Q: What does Hartree-Fock give for MgZnS2 [Pmc21]?
A: The unit cell volume is 180.6 Å³, the number of formula units Z is 2 and the volume per atom is 22.58 Å³.

Task: estimate the LDA result for 4H-ZnS [P63mc].
Answer: volume of the conventional unit cell 147.6 Å³, number of formula units Z 4 and volume per atom 18.45 Å³

Q: What does BEEF-vdW give for Ga2Sc [Cmcm, No. 63]?
A: The unit cell volume (Z = 4) is 226.1 Å³.

Task: estimate the PET-OMAD-S (machine-learned potential) result for Ti2FeRe [P4/mmm].
Answer: volume of the unit cell (Z = 1) 54.67 Å³

Q: What does GFN1-xTB (tight binding) give for SnSi3 [P3m1, No. 156]?
A: The cell volume V is 96.49 Å³ and the number of formula units Z is 1.

Q: What does r²SCAN give for HfSn [P213]?
A: The cell volume (Z = 4) is 179.7 Å³ and the volume per atom is 22.46 Å³.

Task: estimate the LDA result for h-boron nitride [P63/mmc, No. 194].
Answer: conventional cell volume (Z = 2) 34.89 Å³

Task: estimate the PBE result for Cd8Ni3PtLu3 [Fm-3m, No. 225].
Answer: unit cell volume (120 atoms) 2344 Å³

Task: estimate the rigid-ion Morse (force field) result for magnesium orthogermanate [I4/mmm, No. 139].
Answer: unit cell volume (Z = 2) 145.2 Å³ and volume per atom 10.37 Å³

Task: estimate the r²SCAN result for orthorhombic Ba2SiO4 [Pnma].
Answer: unit-cell volume (Z = 4) 447.7 Å³ and volume per atom 15.99 Å³

Q: What does PBE give for rock-salt stannous selenide?
A: The conventional cell volume (Z = 4) is 221.6 Å³ and the volume per atom is 27.70 Å³.

Task: estimate the r2SCAN+rVV10 result for Sn3Se2S [P-3m1, No. 164].
Answer: unit cell volume (6 atoms) 155.3 Å³